Calculated properties

When chlorine incorporated on the selenium sublattice (Cl_Se) in GeAsSe (Pnna, orthorhombic) is calculated with r2SCAN+rVV10 with HSE06 band edges, the spectral width of the emission at T = 300 K (h⁺ capture, initial q = 0) is 0.40 eV.
When potassium incorporated on the barium sublattice (K_Ba) in perovskite barium stannate is calculated with DD-RSH-CAM (remark: further charges may be stable), the emission linewidth at 300 K for electron capture by the 0 charge state is 0.66 eV.
When a zinc vacancy (V_Zn) in BeZn3O4 (Pmn21, orthorhombic) (site 2a at 0 0.15 0) is calculated with r2SCAN with HSE06 band edges, the emission linewidth at 300 K for electron capture by the -1 charge state is 0.59 eV.
We ran r2SCAN with HSE06 band edges on zirconium incorporated on the lanthanum sublattice (Zr_La) in Ag2La2O2TeSe (P4mm, tetragonal) (site 1b at 0.5 0.5 0.6) and found that its spectral width of the emission at T = 300 K (h⁺ capture, initial q = 0) is 0.35 eV.